Calculated properties

crystal & symmetry & case & method & result \\
\hline
CdCl2 & R-3m, #166 & holes in the valence band & r²SCAN + spin-orbit coupling & thermopower at 300 K for a doping level of 1e+18 cm⁻³ 786 uV/K; thermopower at 300 K for a doping level of 1e+19 cm⁻³ 588 uV/K; thermopower at 300 K for a doping level of 1e+20 cm⁻³ 390 uV/K; thermopower at 300 K for a doping level of 1e+21 cm⁻³ 195 uV/K \\
ordered Rb0.5Na0.5Mg0.25Zn0.75As & Fmm2, #42 & 4.5 GPa & DSH & calculated bandgap energy 1.47 eV \\